Simulation summary

## SrPt3Ga4 intermetallic (P4/mmm)
r2SCAN results
imaginary part of the interband dielectric function at 3 eV: 8.1
imaginary part of the interband dielectric function at 5 eV: 6.3